Fe7Ga6 (R-3m, rhombohedral) by r2SCAN -> magnetic moment per formula unit 17.53 μB
LaReSi (P4/nmm, tetragonal) by r2SCAN -> net moment 0.00 μB/formula unit
SrAl2As2O7 (R32, rhombohedral) by HSE06 -> net magnetic moment 0.00 μB/formula unit
MgSO4 (R-3c, rhombohedral) by r2SCAN -> total magnetic moment 0.00 μB/formula unit
HfRuGe (P-62m) by r2SCAN -> total spin moment 0.00 μB/formula unit
Cd8TeS7 (F-43m, cubic) by HSE06 -> total magnetic moment per formula unit 0.00 μB
CoAlO3 (R3c, rhombohedral) by r2SCAN -> net magnetic moment 0.00 μB/formula unit
Sr3Bi2 (P-3m1) by r2SCAN+rVV10 -> net magnetic moment 0.00 μB per formula unit
LiTm2PS2 (P-3m1, trigonal) by r2SCAN (remark: 4f moments left out) -> magnetic moment 0.00 μB/formula unit
Sr2CrRuO6 (R-3, rhombohedral) by r2SCAN+U+rVV10 -> total magnetic moment 0.00 μB/formula unit
Sr2GaMoO6 (R-3, rhombohedral) by r2SCAN -> total spin moment 1.0 μB per formula unit
Ti3Co2Cu (P-3m1) by WC (remark: another spin order may be lower) -> total magnetic moment 0.95 μB per formula unit
FeMnPt3Ni4 (Imm2) by PBEsol (remark: another spin order may be lower) -> net magnetic moment 8.64 μB per formula unit
Gd11ScAl20O48 (F222) by r2SCAN (remark: the magnetic order is undecided) -> net magnetic moment 7.00 μB/formula unit
CaMgTe2 (I4_1/amd, tetragonal) by r2SCAN+rVV10 -> magnetic moment 0.00 μB/formula unit
CuHf2N3 (Cmc21) by HSE06 -> net magnetisation per formula unit 0.00 μB